DFT results

| Formula | Space group | Method | E above hull [meV/atom] | Cohesive energy per atom [eV atom⁻¹] | Electronic density of states at the Fermi level N(EF) [per eV per atom] | Band-structure Sommerfeld coefficient γ_band [mJ/(mol K²)] | Calculated density [g/cm³] | Formation energy with SOC [eV atom⁻¹] |
|---|---|---|---|---|---|---|---|---|
| NiPtZn2 | I4/mmm, tetragonal | r2SCAN meta-GGA | 0.0 | 3.77 | 0.28 | 2.64 | 12.31 | -0.440 |